non-crystalline Co77Ta16B7 was studied in r²SCAN (remark: a learned potential made the glass; this method failed its lab check), where its phonon thermal conductivity at 300 K equals 0.66 W/(m·K).

Within r²SCAN, a-HfO2 with a largely disordered AgMg overlayer, interfacial oxygen 7 nm⁻² (remark: a learned potential made the glass) is found to have a work function Φ of the detached electrode of 3.943 eV.

Hf3 Sn1 (space group #194) was studied in r²SCAN, where its crystallographic density D_x equals 12.65 g/cm³, its energy above the convex hull of competing phases equals 36 meV atom⁻¹, its E_coh equals 5.84 eV per atom and its density of states at the Fermi level equals 0.68 per eV per atom.

Within r2SCAN+rVV10, C10H12N4O2SZn (space group #2) is found to have an electric field gradient V_zz at Zn of -5.01 ×10²¹ V/m², an EFG asymmetry parameter η at the Zn site of 0.32, an absolute value of eQV_zz/h at the zinc nucleus of 14.8 MHz, a highest Zn NQR frequency of 4.35 MHz, an electric field gradient V_zz at S of 19.2 ×10²¹ V/m² and an EFG asymmetry parameter η at the S site of 0.03.

Within r²SCAN, Ce4 Cl3 N1 S3 (space group #36) is found to have an energy above the convex hull of 0.0 meV atom⁻¹, an E_coh of 5.51 eV per atom and a crystallographic density D_x of 4.89 g/cm³.

Cd1 Ge1 K1 Te4 Tl1 (space group #23) was studied in r2SCAN+rVV10, where its energy above the convex hull equals 0.0 meV atom⁻¹, its E_coh equals 2.87 eV per atom, its crystallographic density D_x equals 6.11 g/cm³ and its spin-orbit-corrected formation energy per atom equals -0.513 eV per atom.

ordered BaZn2In0.5Ga1.5 (space group #115) was studied in r²SCAN, where its Ba 5d projected DOS at the Fermi level (states/eV per Ba atom) equals 0.63, its Zn 3d projected DOS at the Fermi level (states/eV per Zn atom) equals 0.014, its In 5s projected DOS at the Fermi level (states/eV per In atom) equals 0.061, its In 5p projected DOS at the Fermi level (states/eV per In atom) equals 0.46, its Ga 4s projected DOS at the Fermi level (states/eV per Ga atom) equals 0.042 and its Ga 4p projected DOS at the Fermi level (states/eV per Ga atom) equals 0.62.

Within r2SCAN+rVV10, Np1 Rb1 Te3 Zn1 (space group #63) is found to have a barycentre of the filled part of the Np 5f band referenced to the valence band edge E_v of -0.91 eV, a per-atom electron population of the occupied Te(5s) states of 1.8, a barycentre of the filled part of the Te 5s band referenced to the valence band edge E_v of -11.22 eV, a per-atom electron population of the occupied Te(5p) states of 4.8 and a barycentre of the filled part of the Te 5p band referenced to the valence band edge E_v of -2.65 eV.

Within HSE06, a vacancy of O next to a vacancy of O in anatase TiO2 (space group I41/amd) (remark: the host may rearrange around v_O–v_O(+3); at or just beyond a band edge in HSE06) is found to have a (4+/3+) charge transition level above the VBM of 3.73 eV and a (4+/3+) charge transition level below the CBM of -0.08 eV.

W on Zr's site in ZrO2 (space group Pca21) was studied in r2SCAN with HSE06 band edges (remark: further charges may be stable), where its number of singly occupied orbitals in the -4 charge state equals 0.00.

Within r2SCAN with HSE06 band edges, a N-for-O substitution in Ga2 Ge2 O8 Sr1 (space group #14) (4e site (0.26, 0.63, 0.0)) (remark: further charges may be stable) is found to have a (0/−) charge transition level above the VBM of 3.00 eV and a (0/−) charge transition level below the CBM of 2.14 eV.

Gd1 O8 Pr5 (space group #156) was studied in r²SCAN, where its formation energy per atom equals -3.38 eV per atom.